DFT results

Formula & Symmetry & Theory & Volume of the unit cell [Å³] & Number of atoms in the cell \\
\hline
Cd2Zn3S4Se & I-4m2 & vdW-DF2 & 495.1 & 20 \\